Calculated properties

ZnZrY2 (P4/mmm) / r2SCAN / states at the Fermi level per eV per atom of its element (Y 4d) 0.61 / states at the Fermi level per eV per atom of its element (Zr 4d) 0.67 / states at the Fermi level per eV per atom of its element (Zn 3d) 0.009
UOTe (P4/nmm) / r2SCAN / states at the Fermi level per eV per atom of its element (U 6d) 0.057 / states at the Fermi level per eV per atom of its element (U 5f) 0.33 / states at the Fermi level per eV per atom of its element (O 2p) 0.026 / states at the Fermi level per eV per atom of its element (Te 5s) 0.013 / states at the Fermi level per eV per atom of its element (Te 5p) 0.25
Sc3Pd2Al (P4/mmm) / r2SCAN / states at the Fermi level per eV per atom of its element (Sc 3d) 0.78 / states at the Fermi level per eV per atom of its element (Pd 4d) 0.28 / states at the Fermi level per eV per atom of its element (Al 3p) 0.44
Au12Ag3Ni (P4/mmm) / r2SCAN / states at the Fermi level per eV per atom of its element (Ni 3d) 1.06 / states at the Fermi level per eV per atom of its element (Ag 4d) 0.038 / states at the Fermi level per eV per atom of its element (Au 5d) 0.090
GaAuTa4C2 (P-6m2) / r2SCAN / states at the Fermi level per eV per atom of its element (Ta 5d) 0.55 / states at the Fermi level per eV per atom of its element (Au 5d) 0.13 / states at the Fermi level per eV per atom of its element (Ga 4s) 0.007 / states at the Fermi level per eV per atom of its element (Ga 4p) 0.094 / states at the Fermi level per eV per atom of its element (C 2p) 0.046
Al3CoSc3Si2 (P-62m) / r2SCAN / states at the Fermi level per eV per atom of its element (Sc 3d) 0.47 / states at the Fermi level per eV per atom of its element (Co 3d) 0.51 / states at the Fermi level per eV per atom of its element (Al 3p) 0.14 / states at the Fermi level per eV per atom of its element (Si 3p) 0.073
LaRh4Sn (F-43m) / r2SCAN / states at the Fermi level per eV per atom of its element (La 5d) 0.25 / states at the Fermi level per eV per atom of its element (La 4f) 0.071 / states at the Fermi level per eV per atom of its element (Rh 4d) 1.04 / states at the Fermi level per eV per atom of its element (Sn 5s) 0.15 / states at the Fermi level per eV per atom of its element (Sn 5p) 0.15
Rh2PdMnS8 (P2/m) / r2SCAN / states at the Fermi level per eV per atom of its element (Mn 3d) 0.32 / states at the Fermi level per eV per atom of its element (Pd 4d) 1.03 / states at the Fermi level per eV per atom of its element (Rh 4d) 0.76 / states at the Fermi level per eV per atom of its element (S 3p) 0.30
Ta3Ru2Pt (Cmmm) / r2SCAN / states at the Fermi level per eV per atom of its element (Ta 5d) 0.93 / states at the Fermi level per eV per atom of its element (Ru 4d) 0.60 / states at the Fermi level per eV per atom of its element (Pt 5d) 0.30
Al2Nb3C (P4_132) / r2SCAN / states at the Fermi level per eV per atom of its element (Nb 4d) 0.47 / states at the Fermi level per eV per atom of its element (Al 3p) 0.083 / states at the Fermi level per eV per atom of its element (C 2p) 0.063
SnZnLa (P-6m2) / r2SCAN / states at the Fermi level per eV per atom of its element (La 5d) 1.36 / states at the Fermi level per eV per atom of its element (La 4f) 0.078 / states at the Fermi level per eV per atom of its element (Zn 3d) 0.011 / states at the Fermi level per eV per atom of its element (Sn 5s) 0.009 / states at the Fermi level per eV per atom of its element (Sn 5p) 0.16
Y2AsS (R-3m) / r2SCAN / states at the Fermi level per eV per atom of its element (Y 4d) 0.50 / states at the Fermi level per eV per atom of its element (As 4s) 0.003 / states at the Fermi level per eV per atom of its element (As 4p) 0.079 / states at the Fermi level per eV per atom of its element (S 3p) 0.062
GaPtRuHf (I-4m2) / r2SCAN / states at the Fermi level per eV per atom of its element (Hf 5d) 0.24 / states at the Fermi level per eV per atom of its element (Ru 4d) 0.28 / states at the Fermi level per eV per atom of its element (Pt 5d) 0.11 / states at the Fermi level per eV per atom of its element (Ga 4s) 0.020 / states at the Fermi level per eV per atom of its element (Ga 4p) 0.16
Ga8Rh3Sr3 (Immm) / r2SCAN / states at the Fermi level per eV per atom of its element (Sr 4d) 0.33 / states at the Fermi level per eV per atom of its element (Rh 4d) 0.84 / states at the Fermi level per eV per atom of its element (Ga 4s) 0.038 / states at the Fermi level per eV per atom of its element (Ga 4p) 0.40
Pd6Zn5Al (Immm) / r2SCAN / states at the Fermi level per eV per atom of its element (Pd 4d) 0.14 / states at the Fermi level per eV per atom of its element (Zn 3d) 0.006 / states at the Fermi level per eV per atom of its element (Al 3p) 0.44
RuLa3Sr (Cmmm) / r2SCAN / states at the Fermi level per eV per atom of its element (Sr 4d) 0.67 / states at the Fermi level per eV per atom of its element (La 5d) 1.06 / states at the Fermi level per eV per atom of its element (La 4f) 0.089 / states at the Fermi level per eV per atom of its element (Ru 4d) 0.21
Zr3Pd4Zn2 (C2/m) / r2SCAN / states at the Fermi level per eV per atom of its element (Zr 4d) 1.12 / states at the Fermi level per eV per atom of its element (Pd 4d) 0.19 / states at the Fermi level per eV per atom of its element (Zn 3d) 0.011
PdNi3Hf3As4 (Pm) / r2SCAN / states at the Fermi level per eV per atom of its element (Hf 5d) 0.13 / states at the Fermi level per eV per atom of its element (Ni 3d) 0.11 / states at the Fermi level per eV per atom of its element (Pd 4d) 0.055 / states at the Fermi level per eV per atom of its element (As 4s) 0.004 / states at the Fermi level per eV per atom of its element (As 4p) 0.050
rock-salt BiPu / r²SCAN+rVV10 / states at the Fermi level per eV per atom of its element (Pu 6d) 0.088 / states at the Fermi level per eV per atom of its element (Pu 5f) 0.88 / states at the Fermi level per eV per atom of its element (Bi 6s) 0.001 / states at the Fermi level per eV per atom of its element (Bi 6p) 0.028
ZnPd5Y6 (Cmmm) / r2SCAN / states at the Fermi level per eV per atom of its element (Y 4d) 0.75 / states at the Fermi level per eV per atom of its element (Pd 4d) 0.20 / states at the Fermi level per eV per atom of its element (Zn 3d) 0.013
Al2RuTa3C (Fd-3m) / r2SCAN / states at the Fermi level per eV per atom of its element (Ta 5d) 0.39 / states at the Fermi level per eV per atom of its element (Ru 4d) 0.48 / states at the Fermi level per eV per atom of its element (Al 3p) 0.10 / states at the Fermi level per eV per atom of its element (C 2p) 0.041
Pd3AgO6 (Cmmm) / r2SCAN / states at the Fermi level per eV per atom of its element (Ag 4d) 0.38 / states at the Fermi level per eV per atom of its element (Pd 4d) 0.23 / states at the Fermi level per eV per atom of its element (O 2p) 0.14
Hg2Sr (P6/mmm) / r2SCAN / states at the Fermi level per eV per atom of its element (Sr 4d) 0.74 / states at the Fermi level per eV per atom of its element (Hg 5d) 0.009
WTa2SeS5 (Cm) / r²SCAN+rVV10 / states at the Fermi level per eV per atom of its element (Ta 5d) 1.06 / states at the Fermi level per eV per atom of its element (W 5d) 1.19 / states at the Fermi level per eV per atom of its element (Se 4p) 0.20 / states at the Fermi level per eV per atom of its element (S 3p) 0.18
CrEuH5 (Pnma) / r2SCAN / states at the Fermi level per eV per atom of its element (Eu 5d) 0.049 / states at the Fermi level per eV per atom of its element (Eu 4f) 0.46 / states at the Fermi level per eV per atom of its element (Cr 3d) 0.16 / states at the Fermi level per eV per atom of its element (H 1s) 0.007
SnY3N2 (P6_3/mmc) / r2SCAN / states at the Fermi level per eV per atom of its element (Y 4d) 0.30 / states at the Fermi level per eV per atom of its element (Sn 5s) 0.017 / states at the Fermi level per eV per atom of its element (Sn 5p) 0.19 / states at the Fermi level per eV per atom of its element (N 2p) 0.017
Pd2Ni2Ti3Sb4 (Pm) / r2SCAN / states at the Fermi level per eV per atom of its element (Ti 3d) 0.55 / states at the Fermi level per eV per atom of its element (Ni 3d) 0.18 / states at the Fermi level per eV per atom of its element (Pd 4d) 0.077 / states at the Fermi level per eV per atom of its element (Sb 5s) 0.006 / states at the Fermi level per eV per atom of its element (Sb 5p) 0.074
InAu2Ca2 (Immm) / r2SCAN / states at the Fermi level per eV per atom of its element (Ca 3d) 0.36 / states at the Fermi level per eV per atom of its element (Au 5d) 0.080 / states at the Fermi level per eV per atom of its element (In 5s) 0.038 / states at the Fermi level per eV per atom of its element (In 5p) 1.05
Rh2Ba2Ge (C2/c) / r2SCAN / states at the Fermi level per eV per atom of its element (Ba 5d) 0.43 / states at the Fermi level per eV per atom of its element (Rh 4d) 0.61 / states at the Fermi level per eV per atom of its element (Ge 4s) 0.058 / states at the Fermi level per eV per atom of its element (Ge 4p) 0.79
AlW2V (P4_2/mmc) / r2SCAN / states at the Fermi level per eV per atom of its element (V 3d) 0.83 / states at the Fermi level per eV per atom of its element (W 5d) 0.27 / states at the Fermi level per eV per atom of its element (Al 3p) 0.095
Nb4Co2In5 (P2/m) / r2SCAN / states at the Fermi level per eV per atom of its element (Nb 4d) 0.58 / states at the Fermi level per eV per atom of its element (Co 3d) 0.36 / states at the Fermi level per eV per atom of its element (In 5s) 0.014 / states at the Fermi level per eV per atom of its element (In 5p) 0.11
RhCoTa4 (P4/mcc) / r2SCAN / states at the Fermi level per eV per atom of its element (Ta 5d) 0.70 / states at the Fermi level per eV per atom of its element (Co 3d) 0.42 / states at the Fermi level per eV per atom of its element (Rh 4d) 0.23